Computed values

| formula | space group | theory | result |
|---|---|---|---|
| PbZrSi2O8 | I-4m2 | r²SCAN+rVV10 | unit cell volume (24 atoms) 268.8 Å³ |
| As2Ga3P | P3m1, no. 156 | RPBE | unit cell volume 142.0 Å³; number of formula units Z 1; volume per atom 23.67 Å³ |
| AuIn3O6 | P-1 | HSE06 hybrid DFT | unit cell volume 122.8 Å³; number of formula units Z 1 |
| NaLi2MoO3F3 | R3 | DFT-LDA | unit cell volume (hexagonal axes) 317.8 Å³; number of atoms in the cell 30 |
| Au6HgInMg4 | P2/m, no. 10 | r2SCAN meta-GGA | unit cell volume 218.5 Å³; number of atoms in the cell 12 |
| RuW3 | Pm-3m, no. 221 | PET-OMat-S (machine-learned potential) | unit cell volume (4 atoms) 62.89 Å³ |
| KNaFe2Br6 | C2/c | r²SCAN+U+rVV10 | unit cell volume 1219 Å³; number of formula units Z 4 |
| Co2FeNi | P4/mmm, no. 123 | DFT (PBE) | unit cell volume (Z = 1) 44.32 Å³ |
| GeSi | P-6m2, no. 187 | DFT (PBE) | unit cell volume (4 atoms) 87.67 Å³ |
| HgSeTeTl2 | P2_1/m, no. 11 | r²SCAN+rVV10 | unit cell volume (10 atoms) 310.6 Å³; volume per atom 31.06 Å³ |
| Be2P2Sr | P-3m1, no. 164 | PET-OMat-S (machine-learned potential) | unit cell volume 87.51 Å³; number of formula units Z 1 |
| NiAs-type MgTe | P63/mmc | MACE-MPA-0 (machine-learned potential) | unit cell volume 106.4 Å³; number of formula units Z 2 |
| AgRhSr3 | P2_1/c, no. 14 | r2SCAN meta-GGA | unit cell volume 665.0 Å³; number of formula units Z 4; volume per atom 33.25 Å³ |
| RuScZn6 | Fm-3m, no. 225 | DFT (PBE) | unit cell volume 484.2 Å³; number of formula units Z 4 |
| CuF5Li4 | R-3m, no. 166 | PET-MAD-S 1.6 (machine-learned potential) | unit cell volume (hexagonal axes) 258.0 Å³; number of formula units Z 3; volume per atom 8.599 Å³ |
| GeSc2Te4 | C2/m, no. 12 | MACE-MPA-0 (machine-learned potential) | unit cell volume (Z = 2) 419.1 Å³; volume per atom 29.94 Å³ |